Compound & Space group & System & Theory & Remark & Result \\
\hline
SrTb₂Se₄ & Pnma, no. 62 & - & r2SCAN+rVV10 & - & electron effective mass along the b axis 0.28 m₀; c-axis electron effective mass 0.66 m₀; electron effective mass along the a axis 1.1 m₀ \\
MnPdP & P6̄2m, no. 189 & - & DFT (r2SCAN) & not the ground state & electronic DOS in a window of about ±0.2 eV centered on the Fermi energy 0.321 states/eV per atom; spin polarisation in the vicinity of the Fermi level 44.75 %; shear modulus (VRH average) 38.60 GPa; Young's modulus E in the Hill approximation 104.7 GPa; single-crystal elastic constant C11 193.2 GPa; single-crystal elastic constant C12 106.2 GPa \\
RbCdClBr₂ & P2₁/m, no. 11 & - & DFT (PBEsol) & - & volume per atom 31.6 Å^3/atom \\
SiTe & Pnma & - & HSE06+D3 & - & volume per atom 25.1 Å^3/atom \\
ScZrZn4 & Immm & - & DFT (r2SCAN) & - & elastic tensor component C44 71.8 GPa; elastic tensor component C55 78.1 GPa; elastic tensor component C66 64.2 GPa \\
Ac₃SiSe₂ & Immm, no. 71 & - & r2SCAN+rVV10 & - & avg. Im ε_inter for λ from 800 to 2500 nm 3.4 \\
Rb₂Ni(SeO₄)₂·6H₂O & P2₁/c, no. 14 & - & r2SCAN+U & - & minimum H–O interatomic distance 0.98 Å; minimum Se–O interatomic distance 1.64 Å; minimum Ni–O interatomic distance 2.03 Å; minimum Rb–O interatomic distance 2.88 Å \\
BaTiTeO₆ & P312, no. 149 & - & DFT (r2SCAN) & - & specific heat capacity at constant volume cV (T = 298 K) 0.409 J g⁻¹ K⁻¹ \\
RbK2Au3Sb2 & R-3m & - & r2SCAN+rVV10 shifted to the HSE06 gap & - & long-wavelength refractive index 3.15; clamped-ion dielectric permittivity ε(∞) 9.95; index of refraction n for 589 nm light 4.53; long-wavelength birefringence 0.013; birefringence at 589 nm 0.031; absorption threshold for vertical transitions at α = 1 μm⁻¹ 1.50 eV \\
CaSnF6 & R-3 & at 300 K & DFT (r2SCAN) & - & phonon frequency below which 50% of the heat is carried for a grain size of 100 nm 51 cm-1; phonon frequency below which 90% of the heat is carried for a grain size of 100 nm 282 cm-1 \\
amorphous Si52Ta27Y21 oxynitride with 30% N & - & - & hybrid DFT (HSE06) & a learned potential made the glass & theoretical energy gap including band tails 3.814 eV \\
NaInSnS₄ & I4̄, no. 82 & indium antisite on the sodium site, in the growth regime where the defect forms most readily & r2SCAN+rVV10 with HSE06 band edges & further charges may be stable & defect formation energy at mid-gap 0.94 eV \\